| formula | symmetry | functional | remark | result |
|---|---|---|---|---|
| Mo$_{3}$Fe$_{3}$In$_{2}$ | R-3m | DFT-PBEsol | - | unit cell volume (hexagonal axes, Z = 3) 348.7 Å³; volume per atom 14.53 Å³ |
| Ba$_{2}$Zn$_{2}$SiGe | P-6m2 | PET-MAD-S 1.6 (machine-learned potential) | - | unit cell volume 162.7 Å³; number of formula units Z 1; volume per atom 27.11 Å³ |
| Ac$_{4}$O$_{5}$Te | P-3m1 | DFT-r2SCAN | - | unit cell volume 215.0 Å³; number of formula units Z 1 |
| ordered InAs$_{0.75}$Sb$_{0.25}$ | R3m | DFT-HSE06 | - | unit cell volume (hexagonal axes, 24 atoms) 722.4 Å³ |
| Th$_{3}$Si$_{2}$ | P4/mbm | SCAN | - | unit cell volume 253.7 Å³; number of formula units Z 2 |
| SnSi3O8 | R3m | DFT-PBEsol | - | unit cell volume (hexagonal axes) 703.6 Å³; number of formula units Z 3; volume per atom 19.55 Å³ |
| Ag$_{8}$Pb | I4/mmm | PET-OMAD-S (machine-learned potential) | - | unit cell volume 320.2 Å³; number of atoms in the cell 18 |
| IrFeCoSi | F-43m | DFT (LDA) | - | unit cell volume (Z = 4) 186.5 Å³ |
| lanthanum disilicate | C2/m | DFT-r2SCAN | - | unit cell volume 322.9 Å³; number of formula units Z 2; volume per atom 14.68 Å³ |
| ordered GaTe$_{0.75}$S$_{0.25}$ | Cmmm | PET-MAD-S 1.6 (machine-learned potential) | - | unit cell volume (32 atoms) 873.2 Å³; volume per atom 27.29 Å³ |
| NiCr$_{2}$S$_{4}$ | Fd-3m | DFT-PBEsol | doubtful | unit cell volume (Z = 8) 869.5 Å³; volume per atom 15.53 Å³ |
| ScMn$_{2}$ | Fd-3m | MACE-MPA-0 (machine-learned potential) | - | unit cell volume 339.6 Å³; number of formula units Z 8 |
| Rb2VF2Cl4 | C2/m | DFT-HSE06 | - | unit cell volume (18 atoms) 485.8 Å³ |
| Ta$_{6}$AlSn | Pm-3 | DFT-PBEsol | - | unit cell volume 141.4 Å³; number of formula units Z 1 |
| NaMnVO$_{4}$ | C2/c | r2SCAN+U | - | unit cell volume (Z = 4) 365.7 Å³; volume per atom 13.06 Å³ |
| TiGeO$_{4}$ | P-4m2 | rigid-ion Morse (force field) | - | unit cell volume 66.29 Å³; number of atoms in the cell 6; volume per atom 11.05 Å³ |